Calculated properties

Q: What does r2SCAN+rVV10 give for Ca(N$_{3}$)$_{2}$·2H$_{2}$O [P2$_{1}$/c]?
A: The exfoliation energy is 35.3 meV/Å², the exfoliation energy is 64 meV/atom, the exfoliation energy without relaxing the layer is 45.2 meV/Å² and the layer ionisation energy is 5.48 eV.

Q: What does r2SCAN give for Heusler Rh$_{2}$MnSi?
A: The unscreened plasma energy of free electrons is 4.77 eV, the lowest plasmon is 17.50 eV, the sunlight absorbed by an opaque piece is 51 %, the daylight through a 10 nm film is 31 % and the mean interband ε2 from 800 to 2500 nm is 17.

Q: What does r2SCAN+rVV10 give for C$_{8}$H$_{2}$Br$_{4}$S$_{2}$ [C2/c]?
A: The mean Bader basin volume (C) is 10.4 Å³, the mean Bader basin volume (H) is 6.1 Å³, the mean Bader basin volume (S) is 22.9 Å³ and the mean Bader basin volume (Br) is 33.9 Å³.

Task: estimate the r2SCAN result for the (001) face of Cu$_{5}$Cr$_{2}$O$_{10}$ [P-1] (outermost layer O, subsurface O and Cu).
Answer: moment within spheres of topmost atoms (Cu) 0.23 μB